DFT (r2SCAN) predicts that Ca8In2Zn (C2/m) has an energy above hull of 10 meV/atom, a cohesive energy of 2.40 eV/atom, a states at Fermi level of 0.39 per eV per atom, an unenhanced Sommerfeld coefficient of 10.2 mJ/(mol K²) and a density of 2.83 g/cm³.
DFT (r2SCAN) predicts that La3Rh4Si2 (C2/m) has an energy above hull of 68 meV/atom, a cohesive energy of 5.71 eV/atom, a states at Fermi level of 0.48 per eV per atom, an unenhanced Sommerfeld coefficient of 10.26 mJ/(mol K²) and a density of 7.71 g/cm³.
DFT (r2SCAN) gives Mn4P3Zr2 (P-62m) an energy above hull of 26 meV/atom, a cohesive energy of 4.73 eV/atom, a states at Fermi level of 0.44 per eV per atom, an unenhanced Sommerfeld coefficient of 9.27 mJ/(mol K²) and a density of 6.56 g/cm³.
r²SCAN+rVV10 predicts that La4P3 (I-43d) has an energy above hull of 16 meV/atom, a cohesive energy of 5.49 eV/atom, a states at Fermi level of 1.02 per eV per atom, an unenhanced Sommerfeld coefficient of 16.80 mJ/(mol K²) and a density of 5.94 g/cm³.
DFT (r2SCAN) gives Sc6CO2N3 (C2/m) an energy above hull of 0.0 meV/atom, a cohesive energy of 6.72 eV/atom, a states at Fermi level of 0.14 per eV per atom, an unenhanced Sommerfeld coefficient of 4.0 mJ/(mol K²) and a density of 4.30 g/cm³.
DFT (r2SCAN) predicts that YSc2PtGa3Ge2 (Amm2) has an energy above hull of 11 meV/atom, a cohesive energy of 4.65 eV/atom, a states at Fermi level of 0.43 per eV per atom, an unenhanced Sommerfeld coefficient of 9.09 mJ/(mol K²), a density of 7.35 g/cm³ and a formation energy with spin-orbit coupling of -0.854 eV/atom.
r²SCAN+rVV10 predicts that Ba2GaNSb (P21/m) has an energy above hull of 127 meV/atom, a cohesive energy of 3.92 eV/atom, a states at Fermi level of 0.39 per eV per atom, an unenhanced Sommerfeld coefficient of 4.55 mJ/(mol K²), a density of 5.60 g/cm³ and a formation energy with spin-orbit coupling of -0.902 eV/atom.
DFT (r2SCAN) gives Ca3N6Nb2Ta (C2/m) an energy above hull of 28 meV/atom, a cohesive energy of 6.05 eV/atom, a states at Fermi level of 0.38 per eV per atom, an unenhanced Sommerfeld coefficient of 10.8 mJ/(mol K²), a density of 6.54 g/cm³ and a formation energy with spin-orbit coupling of -1.398 eV/atom.